Calculated properties

Na<sub>2</sub>Si<sub>2</sub>S<sub>5</sub> (space group Cmcm) / DFT (r2SCAN) / theoretical minimum direct band gap: 3.97 eV
cesium mercury fluoride (Cs<sub>2</sub>Hg<sub>2</sub>F<sub>7</sub>) (space group P-1) / r²SCAN shifted to the HSE06 gap / static index of refraction (electronic only): 2.43 / optical permittivity ε<sub>opt</sub>: 5.90 / optical anisotropy Δn in the long-wavelength limit: 1.705 / birefringence at 589 nm: 1.298 / photon energy hν at the 1 per micron onset of direct absorption: 0.79 eV / theoretical absorption threshold measured from the band-gap energy: 0.08 eV